1. film of Pt2B(0001) [P6_3/mmc] on Hf(0001) [P6_3/mmc]: r2SCAN+rVV10 ideal work of separation 4.70 J m⁻², minimum atom–atom distance between film and substrate 2.62 Å, contact potential 0.695 eV
2. Cu3TaTe2Se2 (Cmm2), holes: r2SCAN + SOC thermopower at 600 K for a doping level of 1e+18 cm⁻³ 519 μV/K, thermopower at 600 K for a doping level of 1e+19 cm⁻³ 326 μV/K, thermopower at 600 K for a doping level of 1e+20 cm⁻³ 170 μV/K, thermopower at 600 K for a doping level of 1e+21 cm⁻³ 102 μV/K